Calculated properties

Compound; Space group; Functional; Result
NaLa2TaO6; P21/c; r²SCAN+rVV10; volume of the conventional unit cell (20 atoms) 273.8 Å³
LaYRu6Sn4; P6/mmm; PET-OMat-S (machine-learned potential); "volume of the conventional unit cell 240.0 Å³; number of atoms in the cell 12"
Zn4VGaO7; C2/c; PBE+U; "volume of the unit cell (Z = 4) 614.1 Å³; volume per atom 11.81 Å³"
Al1 Ga2 In1 Sb4; P3m1; DFT (PBEsol); "cell volume 241.4 Å³; number of atoms in the cell 8"
Ge1 I2 La2; P-3m1; r²SCAN+rVV10; "conventional cell volume 188.4 Å³; number of atoms in the cell 5"
Be7 Hg1 Te8; P-42m; r2SCAN meta-GGA; "unit cell volume 384.8 Å³; number of formula units Z 1"
Al2 Cu1 Li1 Si1; P3m1; r2SCAN meta-GGA; cell volume (Z = 1) 79.30 Å³
Hf2 S6 Zr1; Cm; vdW-DF; "unit cell volume 419.7 Å³; number of atoms in the cell 18; volume per atom 23.32 Å³"